## Ag4La (space group I4/mmm)
mBEEF results
volume per atom: 22.0 Å³/atom